Calculated properties

Within MACE-MPA-0 (machine-learned potential), W3CrO12 (Pmmm) is found to have a volume of the unit cell (Z = 1) of 224.3 Å³.

ReMoO6 (Pmm2) was studied in WC, where its volume of the unit cell (Z = 1) equals 108.3 Å³.

Within r2SCAN+rVV10, NbNBr (Pmmn) is found to have a volume of the unit cell (6 atoms) of 115.7 Å³ and a volume per atom of 19.29 Å³.

ZnCd3O4 (Pm-3m) was studied in DFT (PBE), where its volume of the unit cell equals 103.6 Å³ and its number of formula units Z equals 1.

Within vdW-DF-cx, RuPd3Si3Ge (Pm) is found to have a volume of the unit cell (8 atoms) of 118.1 Å³.

SrTi2HfO6 (P4/mmm) was studied in DFT (PBEsol), where its volume of the unit cell equals 113.3 Å³, its number of atoms in the cell equals 10 and its volume per atom equals 11.33 Å³.

Within r2SCAN+rVV10, Y3Ge4 (Cmcm) is found to have a volume of the unit cell (28 atoms) of 613.8 Å³.

Within r2SCAN meta-GGA, PrAgAl2 (R-3m) is found to have a volume of the unit cell (hexagonal axes) of 745.6 Å³, a number of formula units Z of 9 and a volume per atom of 20.71 Å³.

Within DFT (PBEsol), Sc2Pd2CuAu (Amm2) is found to have a volume of the unit cell of 196.5 Å³ and a number of atoms in the cell of 12.

Zr2GaC (R-3m) was studied in DFT (PBEsol), where its volume of the unit cell (hexagonal axes) equals 197.4 Å³ and its number of atoms in the cell equals 12.

Within DFT (PBE), In2ZrN2S2 (P-6m2) is found to have a volume of the unit cell (Z = 1) of 127.4 Å³ and a volume per atom of 18.20 Å³.

Ta8Ru3Cu (P4/mmm) was studied in r2SCAN meta-GGA, where its volume of the unit cell equals 196.4 Å³ and its number of formula units Z equals 1.

Pb4N2HCl (R-3m) was studied in DFT (PBEsol), where its volume of the unit cell (hexagonal axes) equals 462.9 Å³ and its number of formula units Z equals 3.

Within TPSS, BeCdSnPbAs4 (I-4) is found to have a volume of the unit cell of 420.7 Å³ and a number of atoms in the cell of 16.

TiPdGe (P63mc) was studied in r2SCAN meta-GGA, where its volume of the unit cell (6 atoms) equals 95.96 Å³.

FeSiO3 (Pbca) was studied in PBE+U, where its volume of the unit cell (Z = 16) equals 929.6 Å³ and its volume per atom equals 11.62 Å³.